Simulation summary

r2SCAN+rVV10 gives Sb2AsBi9 [P1] a B<sub>0</sub> of 36 GPa.
r²SCAN gives thallium manganese tin telluride (Tl<sub>2</sub>MnSnTe<sub>4</sub>) [I-42m] a lowest zone-center optical phonon frequency of 18 cm-1.